DFT results

r2SCAN with spin–orbit coupling gives CrZn12 (space group I4/mmm) a spin part of the magnetisation of 0.19 T.

r2SCAN with spin–orbit coupling gives TaMo3Fe8 (space group P3m1) a spin part of the magnetisation of 1.54 T.

r2SCAN with spin–orbit coupling gives Hf2Co12Si7 (space group P-6) a spin part of the magnetisation of 0.25 T.

r2SCAN with spin–orbit coupling predicts that CrCo2ZnN (space group P4/mmm) has a spin part of the magnetisation of 0.88 T.

r2SCAN with spin–orbit coupling predicts that ScVPd14 (space group P4/mmm) has a spin part of the magnetisation of 0.05 T.

r2SCAN with spin–orbit coupling predicts that Fr3VOF5 (space group I4mm) has a spin part of the magnetisation of 0.05 T.

r2SCAN with spin–orbit coupling gives MoFe14Al (space group Cmmm) a spin part of the magnetisation of 2.09 T.

r2SCAN with spin–orbit coupling gives FeRhPd6 (space group P4/mmm) a spin part of the magnetisation of 0.68 T.

r2SCAN with spin–orbit coupling predicts that Pd4Pt4Au (space group I4/mmm) has a spin part of the magnetisation of 0.23 T.

r2SCAN with spin–orbit coupling predicts that Mn6CoIr (space group Amm2) has a spin part of the magnetisation of 0.93 T.

r2SCAN with spin–orbit coupling gives TlPbVBr6 (space group P312) a spin part of the magnetisation of 0.08 T.

r2SCAN with spin–orbit coupling gives CuMnCr4S8 (space group F-43m) a spin part of the magnetisation of 0.75 T.

r2SCAN with spin–orbit coupling gives Fe3Pd3Pt2 (space group Cmmm) a spin part of the magnetisation of 1.21 T.

r2SCAN with spin–orbit coupling gives Fe2Ni2Pd2Pt (space group C2/m) a spin part of the magnetisation of 1.14 T.

r2SCAN with spin–orbit coupling gives Fe4Pt5Al (space group P4/mmm) a spin part of the magnetisation of 1.20 T.

r2SCAN with spin–orbit coupling gives MnNi15As4 (space group P4/mmm) a spin part of the magnetisation of 0.56 T.